Simulation summary

Y2PS in R-3m; r2SCAN meta-GGA; D_calc 4.53 g cm⁻³; energy relative to the most stable decomposition products -5 meV atom⁻¹; cohesive energy 5.79 eV/atom; DOS(EF) 0.31 per eV per atom
Ti3Co5B2 in P4/mbm, no spin; r2SCAN meta-GGA; D_calc 7.18 g cm⁻³; cohesive energy 5.48 eV/atom; DOS(EF) 0.45 per eV per atom
Sc2RuIr in Fm-3m; r2SCAN meta-GGA; D_calc 9.71 g cm⁻³; cohesive energy 6.26 eV/atom; DOS(EF) 0.46 per eV per atom
KNaNi2F6 in Fm-3m; r²SCAN+U; D_calc 3.86 g cm⁻³; energy relative to the most stable decomposition products 37 meV atom⁻¹
Cs2Bi2ZrO6 in R-3; r2SCAN meta-GGA; D_calc 6.31 g cm⁻³; cohesive energy 4.60 eV/atom
Tc2AlSi2 in I4/mmm; r2SCAN meta-GGA; D_calc 7.02 g cm⁻³; energy relative to the most stable decomposition products -1 meV atom⁻¹; cohesive energy 5.71 eV/atom; DOS(EF) 0.69 per eV per atom
LaIn2 in Imma; GGA-PBEsol; D_calc 7.48 g cm⁻³; DOS(EF) 0.86 per eV per atom
NaCaCuO2 in I4mm; LAK; D_calc 3.71 g cm⁻³
Ca3Mg2Au2P4 in P-3m1; r²SCAN+rVV10; D_calc 4.95 g cm⁻³; energy relative to the most stable decomposition products 3 meV atom⁻¹; cohesive energy 3.98 eV/atom; DOS(EF) 0.01 per eV per atom
Ba2Fe2Al2H13 in P1; r2SCAN meta-GGA; D_calc 4.03 g cm⁻³; energy relative to the most stable decomposition products 7 meV atom⁻¹; cohesive energy 3.00 eV/atom; DOS(EF) 0.12 per eV per atom
CuTlIn3 in P4/nmm; r2SCAN meta-GGA; D_calc 8.40 g cm⁻³; energy relative to the most stable decomposition products 35 meV atom⁻¹; cohesive energy 2.65 eV/atom; DOS(EF) 0.33 per eV per atom
PdGeS in Pca21; r²SCAN+rVV10; D_calc 6.85 g cm⁻³; energy relative to the most stable decomposition products -43 meV atom⁻¹; cohesive energy 4.37 eV/atom
orthoferrite EuFeO3 in Pnma; r²SCAN+U; D_calc 7.31 g cm⁻³; vs experiment: density 7.333 g/cm³ (perovskite, from unit-cell volume)
Li4HgSb2 in R-3m; r²SCAN+rVV10; D_calc 5.47 g cm⁻³; energy relative to the most stable decomposition products 77 meV atom⁻¹; cohesive energy 2.32 eV/atom; DOS(EF) 0.32 per eV per atom
TlBrCl in I4_1; r²SCAN+rVV10; D_calc 5.38 g cm⁻³; energy relative to the most stable decomposition products 15 meV atom⁻¹; cohesive energy 2.59 eV/atom
CrGeF7 in Imma; r²SCAN+U+rVV10; D_calc 3.76 g cm⁻³; energy relative to the most stable decomposition products 0 meV atom⁻¹
TiS3 in P2_1/m; GGA-PBE; D_calc 2.87 g cm⁻³; energy relative to the most stable decomposition products -8 meV atom⁻¹; cohesive energy 4.60 eV/atom; vs experiment: density 3.25 g/cm³ (x-ray)
M-type LuTaO4; GGA-PBE; D_calc 9.55 g cm⁻³; energy relative to the most stable decomposition products 9 meV atom⁻¹; cohesive energy 7.34 eV/atom; vs experiment: LuTaO4 (phase not stated): density 9.75 g/cm³
Ce6GdTh in I4mm; r2SCAN meta-GGA; D_calc 8.57 g cm⁻³; energy relative to the most stable decomposition products 70 meV atom⁻¹; cohesive energy 4.15 eV/atom; DOS(EF) 1.87 per eV per atom
B27-TiB; r2SCAN meta-GGA; D_calc 4.60 g cm⁻³; energy relative to the most stable decomposition products -19 meV atom⁻¹; cohesive energy 6.33 eV/atom; DOS(EF) 0.45 per eV per atom; vs experiment: density 4.565 g/cm³ (X-ray density), cohesive energy 279 kcal/mol (298 K)
TaTc2Sb in Fm-3m; r2SCAN meta-GGA; D_calc 12.82 g cm⁻³; cohesive energy 6.03 eV/atom; DOS(EF) 0.09 per eV per atom
hcp Ca; r2SCAN meta-GGA; D_calc 1.53 g cm⁻³; vs experiment: Ca (fc cubic, Fm-3m): density 1.55 g/cm³ (293 K)
Ta2Te3 in C2/m; r2SCAN meta-GGA; D_calc 8.94 g cm⁻³; energy relative to the most stable decomposition products -31 meV atom⁻¹; cohesive energy 4.97 eV/atom; DOS(EF) 0.325 per eV per atom
Ti2O3 in C2/c; r²SCAN+U; D_calc 4.46 g cm⁻³; vs experiment: Ti2O3 (trigonal, R-3c): density 4.6 g/cm³
LiGaS2 in I-42d; r2SCAN meta-GGA; D_calc 2.93 g cm⁻³; energy relative to the most stable decomposition products -116 meV atom⁻¹; cohesive energy 3.77 eV/atom; vs experiment: LiGaS2 (Pna21): density 2.94 g/cm³ (calculated X-ray density)
Bi(HSeO3)(SeO3) in Cmc21; r²SCAN+D4; D_calc 4.61 g cm⁻³; energy relative to the most stable decomposition products 46 meV atom⁻¹
CsPt2P2 in I4/mmm; r2SCAN meta-GGA; D_calc 7.91 g cm⁻³; cohesive energy 4.34 eV/atom; DOS(EF) 0.40 per eV per atom
SrMn6O12F in P1; r2SCAN meta-GGA; D_calc 3.75 g cm⁻³; cohesive energy 4.98 eV/atom
tetragonal MnFeAs in P4/nmm; r2SCAN meta-GGA; D_calc 7.02 g cm⁻³; energy relative to the most stable decomposition products 7 meV atom⁻¹; cohesive energy 3.88 eV/atom; DOS(EF) 0.04 per eV per atom
YBeI in P-3m1; GGA-PBE; D_calc 4.36 g cm⁻³; energy relative to the most stable decomposition products 31 meV atom⁻¹; cohesive energy 3.76 eV/atom; DOS(EF) 0.60 per eV per atom
RbTlCl4 in I4_1/a; r2SCAN meta-GGA; D_calc 3.59 g cm⁻³; energy relative to the most stable decomposition products -2 meV atom⁻¹; cohesive energy 2.72 eV/atom
ThRuIn5 in P4/mmm; GGA-PBE; D_calc 8.82 g cm⁻³; energy relative to the most stable decomposition products 11 meV atom⁻¹; cohesive energy 3.77 eV/atom; DOS(EF) 0.50 per eV per atom